DFT results

1. Sc₃In/Al₂O₃ interface: r2SCAN with HSE06 band edges (remark: a learned potential made the glass; doubtful) p-type Schottky barrier 4.91 eV
2. orthorhombic NiSi (111)/orthorhombic PbBr₂ (001) Schottky contact: r2SCAN+rVV10 with HSE06 band edges (remark: this method failed a lab check: a barrier's change between two metals on one substrate) p-type Schottky barrier 2.57 eV
3. monolayer BiOI on Bi(0001): r2SCAN+rVV10 with HSE06 band edges (remark: this method failed a lab check: a barrier's change between two contacts, against spectra) p-type Schottky barrier 2.384 eV
4. BaPt on amorphous SiO2: r2SCAN with HSE06 band edges (remark: a learned potential made the glass; doubtful) p-type Schottky barrier 6.368 eV